PBEsol predicts that monoclinic CoNiGa2 in Pm has an average distance from the Ga site to its first coordination shell of 2.488 Å.